Formula & Space group & Case & Theory & Remark & Result \\
\hline
MnAu$_{7}$In$_{2}$Sb$_{2}$ & I4/mmm & - & r2SCAN meta-GGA & - & magnitude of the spin contribution to the manganese magnetic moment in the presence of SOC 4.36 μ_B \\
L12 FePd$_{3}$ & - & - & r2SCAN meta-GGA & - & α$_{V}$/3 at 300 K 13.1 ×10⁻⁶ K⁻¹; mean CLTE, 300 K to 1000 K 13.6 ×10⁻⁶ K⁻¹; α$_{L}$ (full QHA, 300 K) 14.5 ×10⁻⁶ K⁻¹; thermal expansivity due to electrons 0.1 ×10⁻⁶ K⁻¹; mode-averaged Grüneisen parameter ⟨γ⟩ at T = 300 K 2.57; (∂P/∂T)_V at 300 K 7.2 MPa/K \\
Ag$_{2}$As$_{2}$O$_{7}$ & Fd-3m & - & HSE06 hybrid DFT & - & computed smallest direct gap 0.97 eV \\
amorphous Hf49La21Zr17Al13 oxynitride with 6% N & - & - & r2SCAN meta-GGA & a learned potential made the glass & static dielectric constant 19.199 \\
CsCuPuTe$_{3}$ & Cmcm & - & r2SCAN+rVV10 & - & hole mass parallel to the c-axis 1.2 m₀; hole effective mass along a 1.4 m₀ \\
Na5Ca2Al(PO4)4 & Cc & - & r2SCAN with spin–orbit coupling & - & spin splitting ΔE$_{VB}$ 0.00 meV; spin-orbit-induced spin splitting in the conduction band 0.00 meV \\
Nd$_{3}$CoGaS$_{7}$ & P6$_{3}$ & - & r2SCAN shifted to the HSE06 gap & 4f levels left out & computed onset–gap separation (E$_{onset}$ − E$_{gap}$) 0.18 eV; absorption threshold for vertical transitions at α = 10 μm⁻¹ 3.45 eV; α$_{dir}$(589 nm) 0.63 per μm; photovoltaic efficiency limit of a 0.5 μm film from direct optical transitions 17.1 % \\
wurtzite gallium nitride & P6$_{3}$mc & complex of a F interstitial and Ca at the Ga position & HSE06 hybrid DFT & Ca_Ga–F_i(+1) can rearrange into a lower defect; Ca_Ga–F_i can rearrange into a lower defect; F_i can rearrange into a lower defect & binding energy of the complex (positive if bound) for ($\mathrm{Ca_{Ga}}$-$\mathrm{F_{i}}$) (q = +1) formed from $\mathrm{Ca_{Ga}}$ (q = 0) + $\mathrm{F_{i}}$ (q = +1) 0.81 eV \\
Zn$_{3}$Al$_{7}$ & C2/m & - & r2SCAN meta-GGA & - & imaginary part of the interband dielectric function at 3 eV 8.6; imaginary part of the interband dielectric function at 5 eV 1.4 \\
SrNi$_{3}$P$_{3}$ & Pm-3n & - & r2SCAN meta-GGA & - & volume-normalised absorption cross-section of a small spherical particle in water over 400–700 nm 35 μm²/μm³; volume-normalised absorption cross-section of a small spherical particle in water over 700–1350 nm 3.8 μm²/μm³ \\
Rh$_{2}$Ge & Pnma & - & r2SCAN meta-GGA & - & single-crystal elastic constant C44 80.7 GPa; single-crystal elastic constant C55 79.7 GPa; single-crystal elastic constant C66 106 GPa \\
MgFe$_{2}$Cl$_{8}$ & C2/m & - & r2SCAN+U+rVV10 & Some of its fitted couplings may be false, so none of these values can be relied on & Θ$_{CW}$ -39 K \\
LaBi$_{3}$V$_{4}$O$_{16}$ & C222 & - & r2SCAN shifted to the HSE06 gap & - & absorption threshold for vertical transitions at α = 1 μm⁻¹ 4.01 eV; computed onset–gap separation (E$_{onset}$ − E$_{gap}$) 0.02 eV; absorption threshold for vertical transitions at α = 10 μm⁻¹ 4.01 eV; α$_{dir}$(589 nm) 0.00 per μm; photovoltaic efficiency limit of a 0.5 μm film from direct optical transitions 0.0 % \\
KSr$_{2}$Nb$_{3}$O$_{10}$ & P4/mmm & - & r2SCAN meta-GGA & - & softest optical mode frequency at q = 0 (negative if unstable) -43.09 1/cm; average ε$_{∞}$ 4.145; orientationally averaged refractive index in the long-wavelength limit 2.036; n$_{e}$ − n$_{o}$ -0.182 \\
Ca2SnGe2 & P4/mbm & neutral Sn vacancy, Sn-rich & r2SCAN meta-GGA & - & formation energy without structural relaxation 0.92 eV \\
VIr$_{4}$Ga$_{3}$ & I4/mmm & - & r2SCAN meta-GGA & - & V 3d orbital occupancy per atom 3.7; occupied V 3d band center relative to the Fermi level -3.06 eV; Ir 5d orbital occupancy per atom 8.0; occupied Ir 5d band center relative to the Fermi level -3.40 eV; Ga 4s orbital occupancy per atom 1.0; occupied Ga 4s band center relative to the Fermi level -8.42 eV \\
WRu$_{2}$Ni$_{3}$Al$_{4}$ & P4mm & +1% uniaxial strain along [110] & PET-OMat-S (machine-learned potential) & - & average volume per atom 13.0 Å³/atom \\
(1 1 0)-oriented NaGe$_{3}$P$_{3}$ surface & Pmc2$_{1}$ & P-terminated, with Na beneath & r2SCAN meta-GGA & - & occupied surface-state energy referenced to the valence band top 0.19 eV; depth of empty surface states below the conduction band minimum 0.27 eV; directionally averaged tensile surface stress 0.7 N/m \\
MgS (magnesium sulfide) & F-43m & temperature: 300, grain: 20 & r2SCAN+rVV10 & - & r2SCAN BTE lattice thermal conductivity along c at 300 K 42.03 W/m-K \\
GeSi$_{7}$ & P-43m & P at the Ge position & r2SCAN with HSE06 band edges & - & (+/0) CTL above the VBM 0.94 eV; (+/0) CTL below the CBM 0.03 eV \\
La$_{8}$YIn$_{2}$ & Immm & - & r2SCAN meta-GGA & - & average volume per atom 35.2 Å³/atom \\
(1 0 0)-oriented Ta$_{4}$MoVC$_{6}$ surface & C2/m & 9.3 Å film & r2SCAN meta-GGA & - & workfunction 4.05 eV \\
Mg$_{2}$AlVO$_{6}$ & R3 & - & r2SCAN meta-GGA & - & average volume per atom 9.5 Å³/atom \\
Ca$_{3}$AgMg$_{2}$ & P4/mmm & - & MACE-MPA-0 (machine-learned potential) & - & isotropic shear modulus μ (Hill approximation) 14.95 GPa; Hill-averaged Young's modulus 37.64 GPa; second-order elastic constant C$_{11}$ 39.72 GPa; second-order elastic constant C$_{12}$ 17.80 GPa; second-order elastic constant C$_{13}$ 21.55 GPa; second-order elastic constant C$_{33}$ 33.27 GPa \\
YRu$_{2}$Cd$_{3}$ & P6/mmm & - & PBEsol+DMFT & - & maximum PM-phase persistent d-shell moment 0.306 μ_B; largest equal-time local magnetic moment of any d shell 1.495 μ_B; quasiparticle mass renormalization 1.280 \\
C12H10O2PbS2 & P21/c & - & r2SCAN+rVV10 & - & modulus of rigidity (G) 11.2 GPa; Young's modulus (Y) 29.5 GPa; negative ratio of transverse to axial strain 0.32; ρ 2.65 g/cc; bulk modulus 23.4 GPa; universal anisotropy index (5G_V/G$_{R}$ + K$_{V}$/K$_{R}$ − 6) 2.6 \\
Ba$_{3}$ThZr$_{2}$O$_{9}$ & P-3m1 & - & r2SCAN meta-GGA & - & average Bader volume per Ba atom 24.1 Å³; average Bader volume per Th atom 17.0 Å³; average Bader volume per Zr atom 9.9 Å³; average Bader volume per O atom 14.9 Å³ \\
MoSeS (molybdenum sulfide selenide) & P-3m1 & (0001) surface, S-terminated, with Mo beneath, from the bulk band edges & HSE06 hybrid DFT & - & surface EA 4.54 eV \\
Ca$_{2}$Al$_{2}$Se$_{5}$ & P-3m1 & at 600 K & r2SCAN+rVV10 & - & κ$_{L}$,a 5.2 W/m-K; κ$_{ph}$ ∥ b 5.2 W/m-K; LTC along the c-axis 0.66 W/m-K \\
CdMnSn2O6 & R3 & - & r2SCAN meta-GGA & - & modulus of rigidity (G) 52 GPa; Young's modulus (Y) 141 GPa \\
ZnO (0001) contacted by NiAs & - & - & r2SCAN meta-GGA & - & interface energy E$_{int}$ 1.30 J/m^2 \\
CaFe$_{2}$O(BO$_{3}$)$_{2}$ & R32 & - & r2SCAN with spin–orbit coupling & - & magnetocrystalline anisotropy constant -0.39 MJ/m³; magnetocrystalline anisotropy energy -0.21 meV per magnetic atom \\